## B (space group Pnnm, no. 58), substitutional C dopant (C_B), Wyckoff position 4g (0.15, 0.23, 0), chemical potential limit giving the lowest defect formation energy
r2SCAN with HSE06 band edges results
remark: further charges may be stable
defect formation energy at mid-gap: 1.72 eV

## Mg1 O4 Se1 (space group Pnma, no. 62), Cl on the O site (Cl_O), 4c site (0.12, 0.25, 0.79), in equilibrium with the host's decomposition products
r2SCAN with HSE06 band edges results
remark: further charges may be stable
defect formation energy at mid-gap: 2.89 eV